DFT results

Compound	Space group	System	Theory	Lowest ω_opt(Γ) (< 0 if imaginary) [cm⁻¹]
AgCu4Au	F-43m	-	HSE06	55.28
V3Sb	Pm-3n	same cell size and shape as V3Ge	r2SCAN	132.7
Mg2GeSn	I4/mmm	-	PET-MAD-S 1.6 (machine-learned potential)	49.40
GeSbAs2	Cm	-	PET-OMAD-S (machine-learned potential)	81.47
SnAgCuY2	Amm2	pressure: 2 GPa	PET-OMAD-S (machine-learned potential)	92.13
TiHfO	P3m1	same cell size and shape as HfZrO	r2SCAN	103.7
LiPtTi4	P4/mmm	(110) plane strained biaxially by -1.6%	r2SCAN	113.0
WSi5C6	P3m1	-	GFN1-xTB (tight binding)	67.12